DFT results

According to PET-MAD-S 1.6 (machine-learned potential), delafossite copper aluminum oxide in R-3m has a cell volume V (hexagonal axes, Z = 3) of 119.1 Å³ and a volume per atom of 9.922 Å³. At the optB88-vdW level, tetragonal dimanganese antimonide in P4/nmm shows a cell volume V (Z = 2) of 99.00 Å³. According to DFT (PBEsol), orthorhombic Zn3MgSe3Te in Pmm2 has a cell volume of 197.2 Å³ and a number of formula units Z of 1. At the PBE+D3(BJ) level, WSe3 in P-421m shows a cell volume V of 470.7 Å³ and a number of formula units Z of 4.